Calculated properties

PtNi7Fe4 in P-1 by r2SCAN → nearest-neighbour Fe–Ni distance 2.41 Å, shortest Ni–Ni bond length 2.47 Å, nearest-neighbour Ni–Pt distance 2.52 Å